With r2SCAN, we obtain for cubic Cs<sub>2</sub>I<sub>6</sub>Te [Fm-3m, no. 225] a calculated band gap of 1.60 eV. Measurements on it find an optical gap of 1.59 eV (approximate, UV-visible diffuse reflectance).
Calculations on CrTeBr [I41md] with HSE06 yield a calculated band gap of 1.05 eV.